| Formula | Space group | System | Functional | Electronic heat capacity coefficient γ [mJ/(mol K²)] |
|---|---|---|---|---|
| RbMoSeO₆ | P312 | +2% axial strain in the [112̄0] direction | PBEsol+DMFT | 5.274 |
| MgTiRuIr | F4̄3m | +1% biaxial strain parallel to (111) | PBEsol+DMFT | 7.260 |
| Zr₂WTi₃ | R3̄m | - | PBEsol+DMFT | 24.888 |
| NiPd₂Tl | P4/mmm | - | PBEsol+DMFT | 69.56 |
| BeCu₃S₄ | P4̄3m | - | PBEsol+DMFT | 8.728 |
| HfTa₅Mn₆ | Cmmm | - | PBEsol+DMFT | 21.97 |
| Y₂Co₅P₂ | P4/mmm | +3% biaxial strain parallel to (001) | PBEsol+DMFT | 28.170 |
| NiCo₂CuSn₄ | C2/m | with the lattice vectors of NiAu₂CuSn₄ | PBEsol+DMFT | 21.928 |
| Hf2CrMn3 | R-3m | +2.4% biaxial strain in the (10-10) plane | PBEsol+DMFT | 37.176 |
| VHfTaS₆ | R3 | - | PBEsol+DMFT | 69.642 |
| CaNi₂O₅ | Pmmn | - | PBEsol+DMFT | 57.184 |
| RuPd₂NiSi₄ | Pm | - | PBEsol+DMFT | 4.560 |
| (1 0 0)-oriented CuClI surface | P1̄ | film 12.1 angstroms in thickness | PBEsol+DMFT | 4.560 |
| Hf5MnRh4 | P4/mmm | - | PBEsol+DMFT | 17.41 |
| Hf₄Mn | Ibam | (001) in-plane biaxial strain of +1%, no out-of-plane cell relaxation | PBEsol+DMFT | 21.100 |
| Ti2NbAl3 | P-3m1 | (11-20) surface, 4.5 Å film | PBEsol+DMFT | 21.684 |